| compound | symmetry | case | method | remark | result |
|---|---|---|---|---|---|
| Bi3CuS5 | C2/m, no. 12 | - | r²SCAN | - | centre of gravity of the occupied S 3p states with respect to the top of the valence band -3.37 eV |
| K3Ge(OH)S3·H2O | P-1, no. 2 | - | r2SCAN with spin–orbit coupling | - | SOC-induced valence-band spin splitting 0.00 meV; valence-band spin-splitting strength αv 0.00 eV Å; SOC-induced conduction-band spin splitting 0.00 meV; conduction-band spin-splitting constant α 0.00 eV Å |
| Sr6Ca7 | R-3m, no. 166 | - | r²SCAN | - | electronic density of states at the Fermi level N(EF) 0.59 per eV per atom |
| UMn2 | Fd-3m | - | r²SCAN | - | magnitude of the spin contribution to the uranium magnetic moment in the presence of SOC 2.36 Bohr magnetons; magnitude of the spin contribution to the manganese magnetic moment in the presence of SOC 2.98 Bohr magnetons; total spin moment M_spin with spin–orbit coupling (SOC) 2.99 μB per formula unit |
| NiGe2 | Cmce, no. 64 | - | r²SCAN | - | square root of the per-axis mean-square displacement (MSD) of Ni at 298 K 0.085 Å; square root of the per-axis mean-square displacement (MSD) of Ge at 298 K 0.083 Å |
| Au(111)/CdF2(111) | - | - | r2SCAN+rVV10 | - | shortest interfacial contact distance 2.64 Å; interfacial dipole -0.259 eV |
| Sc6Al2NO | Fm-3m, no. 225 | - | SevenNet-0 (machine-learned potential) | - | polycrystalline P-wave velocity 6.761 km s⁻¹; polycrystalline transverse sound velocity 3.814 km s⁻¹; Debye temperature from elastic constants 488.5 K |
| Ti4VAl3 | Pmma, no. 51 | - | r²SCAN | - | partial DOS of Ti 3d states at EF per eV and Ti atom 0.68; partial DOS of V 3d states at EF per eV and V atom 0.47; partial DOS of Al 3p states at EF per eV and Al atom 0.16 |
| NbSe2(0001)/AlSb(110) | - | - | r2SCAN+rVV10 | this method failed a lab check: work of separation | work of separation 0.563 J/m^2 |
| CCl4-III | - | - | r2SCAN+rVV10 | - | calculated band-gap energy 4.6 eV |
| BaNi2Ir | R3m, no. 160 | - | r²SCAN | - | small-sphere absorption in water over the 400–700 nm range 16 μm²/μm³; small-sphere absorption in water over the 700–1350 nm range 2.7 μm²/μm³ |
| BaYbFe4O7 | P21, no. 4 | - | r2SCAN+U shifted to the HSE06 gap | - | calculated offset of the absorption onset above the band gap 0.10 eV; photon energy hν at the 10 per micron onset of direct absorption 2.25 eV; direct optical absorption coefficient α at λ = 589 nm 0.00 per μm; ideal PCE at 0.5 μm absorber thickness (direct transitions only) 10.7 % |
| Mg3SeS2 | Immm, no. 71 | vanadium-for-Mg substitution, 4i site, fractional coordinates 0, 0, 0.33, growth regime where this defect forms most readily | r2SCAN with HSE06 band edges | - | defect formation enthalpy with the Fermi energy at midgap 0.31 eV |
| C24H20FeN10O2 | P-1 | - | r2SCAN+rVV10 | - | 44 component of the elastic stiffness tensor in Voigt notation 21.6 GPa; 55 component of the elastic stiffness tensor in Voigt notation 9.2 GPa; 66 component of the elastic stiffness tensor in Voigt notation 13.7 GPa; 14 component of the elastic stiffness tensor in Voigt notation -4.8 GPa; 15 component of the elastic stiffness tensor in Voigt notation 1.9 GPa; 16 component of the elastic stiffness tensor in Voigt notation -7.5 GPa |
| Ag2ZnSiTe4 | I-42m, no. 121 | (105) facet | r2SCAN+rVV10 | perhaps lowered by a distortion | surface energy γ 0.5 J/m^2 |
| Sr3ZnNb2O9 | P-3m1, no. 164 | - | r²SCAN | - | K 157 GPa |